Simulation summary

glassy Si:H (74 at.% Si and 26 at.% H, mass density 2.096 g cm⁻³) by r²SCAN+rVV10 (remark: a learned potential made the glass; this method failed its lab check; its conductivities tend to be low) => Allen–Feldman thermal conductivity κ_AF at 300 K 0.556 W m⁻¹ K⁻¹, thermal diffusivity (300 K) 0.326 mm²/s
glassy Si₁₆.₆P₈.₆B₈O₆₆.₈ by r²SCAN+rVV10 (remark: a learned potential made the glass; the cells have voids; this method failed its lab check; its conductivities tend to be low) => Allen–Feldman thermal conductivity κ_AF at 300 K 0.761 W m⁻¹ K⁻¹, thermal diffusivity (300 K) 0.447 mm²/s
glassy La₁₃.₉Hf₁₁.₈Zr₁₀O₆₄.₃ by r²SCAN+rVV10 (remark: a learned potential made the glass; this method failed its lab check; its conductivities tend to be low) => Allen–Feldman thermal conductivity κ_AF at 300 K 0.790 W m⁻¹ K⁻¹, thermal diffusivity (300 K) 0.336 mm²/s
glassy Ge₂₅.₂Si₃.₈Zn₃.₄Ti₂.₁O₆₅.₅ by r²SCAN+rVV10 (remark: a learned potential made the glass; this method failed its lab check; its conductivities tend to be low) => Allen–Feldman thermal conductivity κ_AF at 300 K 0.615 W m⁻¹ K⁻¹, thermal diffusivity (300 K) 0.313 mm²/s
glassy arsenic-antimony-selenium (14 at.% As, 22 at.% Sb and 64 at.% Se) by r²SCAN+rVV10 (remark: a learned potential made the glass; this method failed its lab check; its conductivities tend to be low) => Allen–Feldman thermal conductivity κ_AF at 300 K 0.156 W m⁻¹ K⁻¹, thermal diffusivity (300 K) 0.116 mm²/s
amorphous Ta58Pb36Nb6 oxide by r²SCAN+rVV10 (remark: a learned potential made the glass; this method failed its lab check; its conductivities tend to be low) => Allen–Feldman thermal conductivity κ_AF at 300 K 0.518 W m⁻¹ K⁻¹, thermal diffusivity (300 K) 0.251 mm²/s
amorphous Ge30Ag19Te51 by r²SCAN+rVV10 (remark: a learned potential made the glass; this method failed its lab check; its conductivities tend to be low) => Allen–Feldman thermal conductivity κ_AF at 300 K 0.166 W m⁻¹ K⁻¹, thermal diffusivity (300 K) 0.118 mm²/s
glassy Al₂₆.₁Hf₈.₆Nb₂.₆O₆₂.₈ by r²SCAN+rVV10 (remark: a learned potential made the glass; this method failed its lab check; its conductivities tend to be low) => Allen–Feldman thermal conductivity κ_AF at 300 K 1.09 W m⁻¹ K⁻¹, thermal diffusivity (300 K) 0.430 mm²/s
glassy In₁₂.₇Sn₁₁.₄W₆Si₃.₃O₆₆.₆ by r²SCAN+rVV10 (remark: a learned potential made the glass; this method failed its lab check; its conductivities tend to be low) => Allen–Feldman thermal conductivity κ_AF at 300 K 0.633 W m⁻¹ K⁻¹, thermal diffusivity (300 K) 0.274 mm²/s
amorphous Si52Y29K13Ca6 oxide by r²SCAN+rVV10 (remark: a learned potential made the glass; this method failed its lab check; its conductivities tend to be low) => Allen–Feldman thermal conductivity κ_AF at 300 K 0.662 W m⁻¹ K⁻¹, thermal diffusivity (300 K) 0.336 mm²/s
glassy La₂O₃ by r²SCAN+rVV10 (remark: a learned potential made the glass; this method failed its lab check; its conductivities tend to be low) => Allen–Feldman thermal conductivity κ_AF at 300 K 0.732 W m⁻¹ K⁻¹, thermal diffusivity (300 K) 0.357 mm²/s
glassy SiC:H (60 at.% Si, 13 at.% C and 27 at.% H, mass density 1.908 g cm⁻³) by r²SCAN+rVV10 (remark: a learned potential made the glass; the alloy has partly unmixed; this method failed its lab check; its conductivities tend to be low) => Allen–Feldman thermal conductivity κ_AF at 300 K 0.517 W m⁻¹ K⁻¹, thermal diffusivity (300 K) 0.320 mm²/s
glassy Hf₉.₉Nb₈.₉Ti₇.₆La₆.₆O₆₇.₁ by r²SCAN+rVV10 (remark: a learned potential made the glass; this method failed its lab check; its conductivities tend to be low) => Allen–Feldman thermal conductivity κ_AF at 300 K 0.780 W m⁻¹ K⁻¹, thermal diffusivity (300 K) 0.332 mm²/s
glassy Zr₂₄La₅.₅Si₄.₈O₆₅.₈ by r²SCAN+rVV10 (remark: a learned potential made the glass; this method failed its lab check; its conductivities tend to be low) => Allen–Feldman thermal conductivity κ_AF at 300 K 0.885 W m⁻¹ K⁻¹, thermal diffusivity (300 K) 0.375 mm²/s
glassy carbon (mass density 3.079 g cm⁻³) by r²SCAN+rVV10 (remark: a learned potential made the glass; this method failed its lab check; its conductivities tend to be low) => Allen–Feldman thermal conductivity κ_AF at 300 K 2.32 W m⁻¹ K⁻¹, thermal diffusivity (300 K) 1.17 mm²/s
glassy Zn₃₁.₆Ge₁₂.₃O₅₆.₁ by r²SCAN+rVV10 (remark: a learned potential made the glass; this method failed its lab check; its conductivities tend to be low) => Allen–Feldman thermal conductivity κ_AF at 300 K 0.695 W m⁻¹ K⁻¹, thermal diffusivity (300 K) 0.273 mm²/s
amorphous In70Sn18W12 oxide by r²SCAN+rVV10 (remark: a learned potential made the glass; this method failed its lab check; its conductivities tend to be low) => Allen–Feldman thermal conductivity κ_AF at 300 K 0.762 W m⁻¹ K⁻¹, thermal diffusivity (300 K) 0.308 mm²/s
glassy Zr₂₀.₈Al₁₅.₁O₆₄.₂ by r²SCAN+rVV10 (remark: a learned potential made the glass; this method failed its lab check; its conductivities tend to be low) => Allen–Feldman thermal conductivity κ_AF at 300 K 1.05 W m⁻¹ K⁻¹, thermal diffusivity (300 K) 0.425 mm²/s
glassy Al₂₈.₃Si₆Ca₅.₆O₆₀.₁ by r²SCAN+rVV10 (remark: a learned potential made the glass; this method failed its lab check; its conductivities tend to be low) => Allen–Feldman thermal conductivity κ_AF at 300 K 1.18 W m⁻¹ K⁻¹, thermal diffusivity (300 K) 0.525 mm²/s
glassy Ta₂₃.₈Hf₃.₉Sc₂.₁O₇₀.₃ by r²SCAN+rVV10 (remark: a learned potential made the glass; this method failed its lab check; its conductivities tend to be low) => Allen–Feldman thermal conductivity κ_AF at 300 K 0.688 W m⁻¹ K⁻¹, thermal diffusivity (300 K) 0.307 mm²/s
glassy Sn₂₅.₈Zr₃.₈In₃.₁Zn₁.₇O₆₅.₆ by r²SCAN+rVV10 (remark: a learned potential made the glass; this method failed its lab check; its conductivities tend to be low) => Allen–Feldman thermal conductivity κ_AF at 300 K 0.833 W m⁻¹ K⁻¹, thermal diffusivity (300 K) 0.340 mm²/s
amorphous Si91H9 at 2.272 g/cm³ by r²SCAN+rVV10 (remark: a learned potential made the glass; this method failed its lab check; its conductivities tend to be low) => Allen–Feldman thermal conductivity κ_AF at 300 K 0.730 W m⁻¹ K⁻¹, thermal diffusivity (300 K) 0.428 mm²/s
glassy Hf₃₆.₂Al₂.₇O₃₀.₆N₃₀.₆ by r²SCAN+rVV10 (remark: a learned potential made the glass; this method failed its lab check; its conductivities tend to be low) => Allen–Feldman thermal conductivity κ_AF at 300 K 0.805 W m⁻¹ K⁻¹, thermal diffusivity (300 K) 0.329 mm²/s
glassy Al₁₇.₂Zn₁₄.₆In₁₁.₂O₅₇.₁ by r²SCAN+rVV10 (remark: a learned potential made the glass; this method failed its lab check; its conductivities tend to be low) => Allen–Feldman thermal conductivity κ_AF at 300 K 0.825 W m⁻¹ K⁻¹, thermal diffusivity (300 K) 0.325 mm²/s
glassy Sn₁₅.₆Ge₉.₄W₆.₂O₆₈.₈ by r²SCAN+rVV10 (remark: a learned potential made the glass; this method failed its lab check; its conductivities tend to be low) => Allen–Feldman thermal conductivity κ_AF at 300 K 0.546 W m⁻¹ K⁻¹, thermal diffusivity (300 K) 0.263 mm²/s
glassy germanium-antimony-selenium (17 at.% Ge, 50 at.% Sb and 33 at.% Se) by r²SCAN+rVV10 (remark: a learned potential made the glass; this method failed its lab check; its conductivities tend to be low) => Allen–Feldman thermal conductivity κ_AF at 300 K 0.157 W m⁻¹ K⁻¹, thermal diffusivity (300 K) 0.118 mm²/s
glassy Zr₂₈.₇Hf₄.₇O₆₆.₇ by r²SCAN+rVV10 (remark: a learned potential made the glass; this method failed its lab check; its conductivities tend to be low) => Allen–Feldman thermal conductivity κ_AF at 300 K 0.999 W m⁻¹ K⁻¹, thermal diffusivity (300 K) 0.393 mm²/s
amorphous Si oxynitride with 19% N by r²SCAN+rVV10 (remark: a learned potential made the glass; this method failed its lab check; its conductivities tend to be low) => Allen–Feldman thermal conductivity κ_AF at 300 K 1.00 W m⁻¹ K⁻¹, thermal diffusivity (300 K) 0.563 mm²/s
amorphous As10Se60S30 by r²SCAN+rVV10 (remark: a learned potential made the glass; this method failed its lab check; its conductivities tend to be low) => Allen–Feldman thermal conductivity κ_AF at 300 K 0.129 W m⁻¹ K⁻¹, thermal diffusivity (300 K) 0.0994 mm²/s
glassy Ga₁₅.₁Sn₁₅.₁Zn₈.₅O₆₁.₃ by r²SCAN+rVV10 (remark: a learned potential made the glass; this method failed its lab check; its conductivities tend to be low) => Allen–Feldman thermal conductivity κ_AF at 300 K 0.833 W m⁻¹ K⁻¹, thermal diffusivity (300 K) 0.320 mm²/s
amorphous In72Mg28 oxide by r²SCAN+rVV10 (remark: a learned potential made the glass; this method failed its lab check; its conductivities tend to be low) => Allen–Feldman thermal conductivity κ_AF at 300 K 0.808 W m⁻¹ K⁻¹, thermal diffusivity (300 K) 0.320 mm²/s
glassy Y₁₇.₁Hf₉.₈Ta₈O₆₅.₂ by r²SCAN+rVV10 (remark: a learned potential made the glass; this method failed its lab check; its conductivities tend to be low) => Allen–Feldman thermal conductivity κ_AF at 300 K 0.812 W m⁻¹ K⁻¹, thermal diffusivity (300 K) 0.336 mm²/s